First-principles data

1. Cd4ZnTe5 (No. 82), temperature: 300, mass of: Zn, mass: 112.4: Boltzmann equation in PET-MAD, on a structure that the potential relaxed and DFT didn't, with Zn's mass set to 112.4 wave-like tunneling fraction of κL at room temperature from the Boltzmann transport equation with a machine learning potential and one element's atomic mass altered 2.61 %, proportion of heat-carrying phonon scattering due to 4-phonon interactions at room temperature (Peierls-Boltzmann equation, machine-learning force field, one element assigned a different mass) 27.0 %, phonon mean free path at 50% cumulative lattice thermal conductivity at room temperature (BTE, machine-learning potential, one element's mass changed) 177.0 nm, phonon BTE thermal conductivity in the a direction at room temperature from an ML potential with a modified mass for one atomic species 5.19 W m⁻¹ K⁻¹, lattice thermal conductivity along the b axis at room temperature from the Boltzmann transport equation using a machine-learning potential with the atomic mass of one element changed 5.19 W m⁻¹ K⁻¹, lattice thermal conductivity along the c axis at room temperature (BTE, machine-learning potential) with the atomic mass of one element changed 4.79 W m⁻¹ K⁻¹